crystal & space group & method & remark & result \\
\hline
La2Ni2I & C2/m & DFT (r2SCAN) & - & magnetic moment per formula unit 0.00 μB \\
In3AsSe3 & Pmm2 & r2SCAN+rVV10 & - & total magnetic moment 0.00 μB per formula unit \\
Cu29Se16 & P1 & DFT (r2SCAN) & - & total spin moment per formula unit 0.00 μB \\
SrMnO2 & Pmmn & r2SCAN+U & - & net moment 0.00 μB/formula unit \\
BaLu2Se4 & P2/m & HSEsol & - & magnetic moment per formula unit 0.00 μB \\
anti-ThCr2Si2-type Er2BiO2 & - & DFT (r2SCAN) & 4f moments left out & magnetic moment per formula unit 0.00 μB \\
NaNpSeS & R3m & r2SCAN+rVV10 & - & net magnetic moment 0.00 μB per formula unit \\
BaFeBO4 & Cccm & DFT (r2SCAN) & - & magnetic moment per formula unit 0.00 μB \\
Fe2VSn & Fm-3m & rev-vdW-DF2 & in its own antiferromagnetic order & total magnetic moment per formula unit 0.00 μB \\
KCaO3(O2)2 & C2 & DFT (r2SCAN) & - & magnetic moment 0.00 μB per formula unit \\
Sc4(SO3)(SO4)5 & P1 & DFT (r2SCAN) & - & total magnetic moment 0.00 μB/formula unit \\
Na5CaSnSb & P-6m2 & r2SCAN+rVV10 & - & magnetic moment 0.00 μB per formula unit \\